Computed values

crystal; space group; method; unit cell volume [Å³]; number of formula units Z
TaRhCoCu; F-43m; DFT (r2SCAN); 211.8; 4